Simulation summary

1. monoclinic intermetallic Sr2InSn2 in C2/m: DFT (r2SCAN) states at the Fermi level 0.27 per eV per atom
2. orthorhombic intermetallic La2Ni5Cu5 in Pmmm: DFT (r2SCAN) states at the Fermi level 0.38 per eV per atom
3. rhombohedral intermetallic Sc4Ni2RuGa in R-3m: DFT (r2SCAN) states at the Fermi level 0.50 per eV per atom
4. orthorhombic copper tin arsenide (CuSn3As4) in Pmn21: r2SCAN+rVV10 states at the Fermi level 0.28 per eV per atom